{"formula": "hexagonal GdCuAl", "sg": "P-62m", "xc": "r²SCAN", "optical absorption per unit volume of a small spherical particle in water between 400 and 700 nm [μm²/μm³]": 17, "optical absorption per unit volume of a small spherical particle in water between 700 and 1350 nm [μm²/μm³]": 5.0}
{"formula": "triclinic Rh3IrCu", "sg": "P-1", "xc": "r²SCAN", "optical absorption per unit volume of a small spherical particle in water between 400 and 700 nm [μm²/μm³]": 7.6, "optical absorption per unit volume of a small spherical particle in water between 700 and 1350 nm [μm²/μm³]": 1.5}
{"formula": "tetragonal HfZrZn", "sg": "I4mm", "xc": "r²SCAN", "optical absorption per unit volume of a small spherical particle in water between 400 and 700 nm [μm²/μm³]": 12, "optical absorption per unit volume of a small spherical particle in water between 700 and 1350 nm [μm²/μm³]": 5.0}
{"formula": "tetragonal Cu4Au4In", "sg": "I4/m", "xc": "r²SCAN", "optical absorption per unit volume of a small spherical particle in water between 400 and 700 nm [μm²/μm³]": 23, "optical absorption per unit volume of a small spherical particle in water between 700 and 1350 nm [μm²/μm³]": 1.7}